Calculated properties

Task: estimate the r2SCAN result for interstitial He in Th2C2Se [C2/c].
Answer: binding energy Eb of one inserted He atom -1.42 eV, volume occupied by a single inserted He atom 5.7 Å^3 and M_tot(host cell + one He atom) − M_tot(host cell) 0.00 Bohr magnetons